formula  symmetry  functional  remark  result
Rb2GeSe3  C2/m  r²SCAN  -  volume of the conventional unit cell (Z = 4) 838.3 Å³
c-zirconium(IV) nitride  I4̄3d, No. 220  r²SCAN  -  volume of the conventional unit cell (Z = 4) 311.1 Å³
Si₅C₃Ge₂  Imm2, No. 44  GFN1-xTB (tight binding)  doubtful: it relaxed to a cell whose proportions differ from the given one's by over 8%  volume of the conventional unit cell 313.4 Å³; number of formula units Z 2; volume per atom 15.67 Å³
Cu₂YMg  Fm3̄m, No. 225  HSE06  -  volume of the conventional unit cell (16 atoms) 298.0 Å³; volume per atom 18.63 Å³
CsCl-type ZnY  -  PET-OMAD-S (machine-learned potential)  -  volume of the conventional unit cell (2 atoms) 43.65 Å³
HfTe  P4/nmm, No. 129  r2SCAN+rVV10  -  volume of the conventional unit cell 98.96 Å³; number of atoms in the cell 4
Ga₂Si₂S₅O  Cm, No. 8  r²SCAN  -  volume of the conventional unit cell (Z = 2) 364.2 Å³; volume per atom 18.21 Å³
InGaNSb  Pm  PET-OMat-S (machine-learned potential)  -  volume of the conventional unit cell 185.3 Å³; number of atoms in the cell 8
PdLaMg₂  Cmcm, No. 63  PET-MAD-S 1.6 (machine-learned potential)  -  volume of the conventional unit cell 378.8 Å³; number of formula units Z 4
Au7Al  P-1  r²SCAN  -  volume of the conventional unit cell 138.2 Å³; number of formula units Z 1; volume per atom 17.28 Å³
Ir₆HfBaSi₄  P6/mmm, No. 191  PBEsol  -  volume of the conventional unit cell 194.9 Å³; number of formula units Z 1
PbSc₃O  Pm3̄m, No. 221  r²SCAN  -  volume of the conventional unit cell (5 atoms) 88.85 Å³; volume per atom 17.77 Å³
NaCu3S2  R-3m  r²SCAN  -  volume of the conventional unit cell (hexagonal axes) 293.6 Å³; number of atoms in the cell 18
rock-salt calcium sulfide  Fm3̄m, No. 225  revPBE  -  volume of the conventional unit cell (8 atoms) 191.4 Å³
Pd₄As  P4̄2₁c, No. 114  PET-OMat-S (machine-learned potential)  -  volume of the conventional unit cell (Z = 2) 158.8 Å³
Co2As  P4/nmm  PET-OMat-S (machine-learned potential)  -  volume of the conventional unit cell (Z = 2) 74.01 Å³